Simulation summary

With DFT-LDA, we obtain for BSi$_{2}$P (I-42d, no. 122) a unit cell volume (16 atoms) of 238.5 Å³.